formula	symmetry	system	theory	remark	result
Ag₂Cl₆CuLi	P1, triclinic	-	r2SCAN+U	-	energy above hull 42 meV/atom; density 3.78 g/cm³
CsErS₄Si	P2₁2₁2₁, orthorhombic	-	r2SCAN+rVV10 and r2SCAN	-	elastic constant (C44) 12.0 GPa; elastic constant (C55) 6.6 GPa; elastic constant (C66) 17.7 GPa
tetragonal AuBr₃Cs perovskite	I4/mmm, tetragonal	-	HSE06+D3	-	formation energy -1.0 eV/atom
AlN₂Sc	R3m, rhombohedral	+2% uniaxial strain along [0001]	WC	-	computed smallest direct gap 3.113 eV
GeSn₃Te₄	R3m, rhombohedral	-	r2SCAN+rVV10	-	thermal pressure at 300 K (a) 2.1 MPa/K; thermal pressure at 300 K (b) 2.1 MPa/K; thermal pressure at 300 K (c) 1.1 MPa/K
C₁₀H₁₄B₂Cl₄N₂O₄Pd	P1̄, triclinic	-	r2SCAN+rVV10 shifted to the HSE06 gap	-	onset of direct absorption at 1 per μm 3.52 eV; computed onset above band gap 0.20 eV; onset of direct absorption at 10 per μm 4.68 eV; direct absorption at 589 nm 0.00 per μm; efficiency of an ideal solar cell 0.5 μm thick by direct absorption 1.0 %
F₆Rb₂Sn	P3̄m1, trigonal	-	r2SCAN shifted to the HSE06 gap	-	refractive index at 589 nm (across c) 1.46; refractive index at 589 nm (along c) 1.45
AsFeS	P2₁/c, monoclinic	small hole polaron	r2SCAN	no self-trapped carrier was found	trapping energy 0.00 eV
CrReB4	Pmma	-	r2SCAN	-	formation energy -0.3 eV/atom
VRhSb	F-43m	(110) surface, 8.5 Å film	PBEsol+DMFT	-	largest lasting moment of a d shell in the paramagnet 2.357 μB; largest instantaneous moment of a d shell 2.788 μB
MnMoNb₄	P4/mmm, tetragonal	-	r2SCAN	-	quadrupole coupling size (Mn) 22.3 MHz; highest NQR line (Mn) 6.70 MHz
Sc2Co3Sn	P63/mmc	-	r2SCAN	-	field gradient Vzz (Sc) -0.75 ×10²¹ V/m²; field gradient's asymmetry (Sc) 0.00; quadrupole coupling size (Sc) 3.97 MHz; highest NQR line (Sc) 0.850 MHz; field gradient Vzz (Co) -0.64 ×10²¹ V/m²; field gradient's asymmetry (Co) 0.65
Sc4PdZn2Ga	R-3m	-	r2SCAN	-	reflectance (450 nm) 43 %; reflectance (550 nm) 44 %; reflectance (633 nm) 48 %; reflectance (650 nm) 47 %
HfO₄Zr	I4₁/a, tetragonal	conduction-band electrons	r2SCAN + spin-orbit coupling	-	Seebeck coefficient at 300 K (doping 1e+18 per cm³) -501 μV/K; Seebeck coefficient at 300 K (doping 1e+19 per cm³) -306 μV/K; Seebeck coefficient at 300 K (doping 1e+20 per cm³) -134 μV/K; Seebeck coefficient at 300 K (doping 1e+21 per cm³) -92 μV/K
NaSn(C₂O₄)F·H₂O	P1̄, triclinic	-	r2SCAN + spin-orbit coupling	-	valence spin splitting 0.00 meV; valence spin splitting coefficient α 0.00 eV Å; conduction spin splitting 0.00 meV; conduction spin splitting coefficient α 0.00 eV Å
Sb₄SnTe₇	P3̄m1, trigonal	-	TPSSh	doubtful	computed smallest direct gap 0.482 eV
O₄Ra₂Th	Pbam, orthorhombic	-	r2SCAN	-	energy above hull 2 meV/atom; cohesive energy 6.16 eV/atom; density 8.65 g/cm³; formation energy with spin-orbit coupling -3.269 eV/atom
Ruddlesden-Popper Ba₂O₄Zr	-	+3% shear strain between [001] and [100]	r2SCAN	-	energy relative to the unstrained cell 2.168 meV/atom; shear stress 1.357 GPa
MgSb₃Zn₃	R3̄, rhombohedral	recoil-free γ-ray resonance absorption by antimony-121	r2SCAN	-	isomer shift against InSb (Sb) 0.00 mm/s; quadrupole coupling (Sb) -2.07 mm/s; field gradient Vzz (Sb) 4.73 ×10²¹ V/m²; field gradient's asymmetry (Sb) 0.81
IrRuSnZr	I4̄m2, tetragonal	-	r2SCAN	-	wavelength (dip in reflectance) 730 nm; reflectance (dip in reflectance) 45 %
C₂₆H₂₀N₆	P1̄, triclinic	-	r2SCAN+rVV10	-	electron mass (at 5° from [1−1−1]) 4.3 m_e; electron mass (at 13° from [101]) 5.7 m_e; electron mass (at 13° from [110]) 22 m_e
Au3F8	P21/c	(100) surface, ending in F over F, F and Au	r2SCAN+rVV10	-	tensile surface stress averaged over directions 0.2 N/m
O₈Tc₂V	C2/m, monoclinic	-	r2SCAN+rVV10	-	electron mass within layers 0.76 m_e; electron density of states mass 2.0 m_e; effective density of conduction states at 300 K 7.1e+19 per cm³; distance to the next conduction band of its spin 0.08 eV; hole mass 1.1 m_e; hole mass within layers 0.74 m_e
Pb₂S₈Sn₃	C2/m, monoclinic	-	r2SCAN+rVV10	-	mean electron effective mass 0.67 m_e